{"compound": "C16H17N3O4", "space_group": "P-1", "system": "fluorine atom occupying an oxygen lattice site, chemical potentials from equilibrium with the compound's decomposition products, position 2i, (x, y, z) = (0.47, 0.39, 0.68)", "method": "r²SCAN+rVV10 with HSE06 band edges", "remark": "further charges may be stable", "defect formation energy E^f for a mid-gap Fermi level [eV]": 1.10}
{"compound": "Ag2HgGeTeS3", "space_group": "Cm", "system": "missing tellurium atom, in the growth regime where the defect forms most readily", "method": "r²SCAN+rVV10 with HSE06 band edges", "defect formation energy E^f for a mid-gap Fermi level [eV]": 0.99}